Simulation summary

formula, space group, theory, remark, result
GeC₃, Imm2, GFN1-xTB (tight binding), -, unit cell volume 140.7 Å³; number of atoms in the cell 16
Si₂Te₃, C2, HSE06+D3, -, unit cell volume (20 atoms) 598.6 Å³
Hf₂Tl₂N, P3̄m1, r²SCAN, -, unit cell volume 95.35 Å³; number of atoms in the cell 5
Tc₅Si₃, I4/mcm, r²SCAN, -, unit cell volume (32 atoms) 425.0 Å³
Al₃GaP₄S₁₂Se₄, P1, PET-MAD-S 1.6+D3(BJ) (machine-learned potential), -, unit cell volume 554.1 Å³; number of atoms in the cell 24; volume per atom 23.09 Å³
KTi₂O₂N, P3̄m1, r²SCAN, -, unit cell volume (Z = 1) 67.74 Å³; volume per atom 11.29 Å³
SrSbH, R3m, PBEsol+D3, -, "unit cell volume (hexagonal axes, 9 atoms) 222.2 Å³; volume per atom 24.68 Å³"
CsCl-type YSb, -, r²SCAN, -, unit cell volume 55.00 Å³; number of atoms in the cell 2; volume per atom 27.50 Å³
Cu₂PF, P6/mmm, r²SCAN+rVV10, -, unit cell volume 134.1 Å³; number of formula units Z 2
SnO₂, P4₂/nmc, PBE, -, unit cell volume 70.89 Å³; number of formula units Z 2
Hf₃Ni₃PdAs₄, Pm, r²SCAN, -, unit cell volume 179.1 Å³; number of atoms in the cell 11
MnFe₃PdPt₅, Pmm2, BEEF-vdW, not the ground state, unit cell volume 148.1 Å³; number of atoms in the cell 10
NaBVO₄, I4̄, HSE06, -, unit cell volume (14 atoms) 170.5 Å³
CuCdGaS₃, Cm, PET-OMat-S (machine-learned potential), -, unit cell volume (Z = 2) 254.9 Å³
Al2Si2S3O3, P1, vdW-DF3-opt1, -, unit cell volume 144.3 Å³; number of atoms in the cell 10
KF₂, R3̄m, r²SCAN+D3(BJ)-ATM, -, "unit cell volume (hexagonal axes, 18 atoms) 372.1 Å³"